Simulation summary

1. BiGeTe3 in Cmc2_1: r²SCAN+rVV10 mean atomic volume 34.4 Å³ per atom
2. V2La3N6 in I4/mmm: r2SCAN meta-GGA mean CLTE (1000 K) 10.2 10⁻⁶/K, mean CLTE (1300 K) 10.3 10⁻⁶/K
3. Ru4PtPd4Co4 in I4/m: PET-OMat-S (machine-learned potential) mean atomic volume 13.6 Å³ per atom
4. Pt12Th in I4/mmm: r2SCAN meta-GGA mean atomic volume 16.9 Å³ per atom
5. MnCo3Fe2 in P4mm: r2SCAN meta-GGA total magnetic moment per atom 2.42 μ_B/atom
6. Hf4Bi5Sb3 in Fmm2: HSE12s+SOC (remark: doubtful) average DOS within approximately ±0.4 eV of the Fermi level 0.305 states/eV per atom
7. Ag2AlS3 in Imm2: r2SCAN meta-GGA volume-normalized absorption cross section of a small nanosphere in water (400–700 nm) 3.9 μm²/μm³, volume-normalized absorption cross section of a small nanosphere in water (700–1350 nm) 20 μm²/μm³
8. Ge3As2P in C2/m: vdW-DF2 calculated minimum direct band gap 0.470 eV
9. YCsP2Se7 in C2: HSE06 hybrid DFT calculated Eg^dir 2.14 eV, calculated energy gap including spin-orbit interaction 2.13 eV
10. PbGa3Co4 in R-3m: PBEsol+DMFT long-time d-shell moment in the paramagnet (maximum over sites) 0.254 Bohr magnetons, largest instantaneous d-shell magnetic moment 1.391 Bohr magnetons, quasiparticle mass enhancement 1.505
11. nickel dioxide in P6_3mc, (0001) surface, outermost layer O, subsurface Ni, from the bulk band edges: HSE06 hybrid DFT surface ionisation energy 9.45 eV
12. Pa2SCl8 in C2/m: r²SCAN+rVV10 electron effective mass along [100] 8.3 m₀, conduction-band effective mass along b 13 m₀